First-principles data

Formula	Space group	System	Functional	Result
Sc5Ge4	C2/m, No. 12	-	r2SCAN	resistivity × MFP, worst axis 55.3 ×10⁻¹⁶ Ω m²; spin polarisation of the current 0.0 %
chalcopyrite AgGaS2	I-42d	-1.2% uniaxial strain along [110]	MACE-MPA-0 (machine-learned potential)	strain energy per atom 0.575 meV atom⁻¹; σ (uniaxial, tension positive) -0.691 GPa